| Crystal | Space group | Case | Functional | Remark | Result |
|---|---|---|---|---|---|
| rhombohedral Mg$_3$HfRh$_4$ | R$\bar{3}$m, #166 | - | r²SCAN | - | interband contribution to ε$_2$ at 0.5 eV 26; interband contribution to ε$_2$ at 0.75 eV 45; interband contribution to ε$_2$ at 1 eV 23; interband contribution to ε$_2$ at 1.25 eV 18; interband contribution to ε$_2$ at 1.5 eV 22; interband contribution to ε$_2$ at 2 eV 15 |
| (211)-oriented cubic NaMoO$_3$ surface | Im$\bar{3}$, #204 | - | r²SCAN | - | E$_{surf}$ 1.28 J m⁻² |
| C8H7IO | Cc | - | r²SCAN+rVV10 | - | I 5p electron count per atom (filled states) 4.9; centre of gravity of the occupied I 5p states with respect to the top of the valence band -1.27 eV |
| glassy O$_{71.43}$Nb$_{28.57}$ | - | C substituting for O ($\mathrm{C_{O}}$), site-averaged, E$_F$ at VBM, referenced to graphite and molecular O$_2$ | r²SCAN | the same calculation in HSE06 failed its lab check; a learned potential made the glass | formation energy in charge state +2 1.26 eV; formation energy in charge state +1 3.95 eV; formation energy in charge state 0 6.28 eV; formation energy in charge state -1 9.50 eV; formation energy in charge state -2 12.15 eV |
| cubic Rb$_4$U$_3$NbO$_{12}$ | Im$\bar{3}$m, #229 | - | r²SCAN+U shifted to the HSE06 gap | - | RI (long-wavelength limit) 2.10; electronic part of the relative permittivity (ε$_{el}$) 4.40; refractive index at a wavelength of 589 nm 2.16; Abbe no. 23; direct-transition absorption onset at α = 1 × 10⁴ cm⁻¹ 4.60 eV; computed absorption onset energy minus bandgap 0.96 eV |
| FeCl6 | P-1 | - | r²SCAN+U+rVV10 shifted to the HSE06 gap | - | computed absorption onset energy minus bandgap 0.06 eV; ideal solar cell efficiency for a 0.5 μm thick absorber with direct absorption only 31.3 % |
| tetragonal ZnBeGe$_2$N$_4$ | I$\bar{4}$, #82 | - | DD-r²SCANH with spin-orbit coupling | - | computed bandgap energy 4.36 eV |
| SrCaRh2Ge2 | P4mm | Ta substituting for Ca, 1 in 4 | GGA-PBEsol | - | ΔE$_{sub}$ 1.99 eV |